DFT results

MgPtCuIn₃ (C2, no. 5) was studied in GGA-PBE, where its magnetic moment per formula unit equals 0.00 μB.
LiPtAl₂O₄ (P3̄m1, no. 164) was studied in GGA-PBE, where its magnetic moment per formula unit equals 0.00 μB.
Within r2SCAN+rVV10, Rb₂Se₂O₅ (P1, no. 1) is found to have a magnetic moment per formula unit of 0.00 μB.
Within r²SCAN, Co₄AlSi₃ (Im3̄m, no. 229) is found to have a magnetic moment per formula unit of 3.19 μB.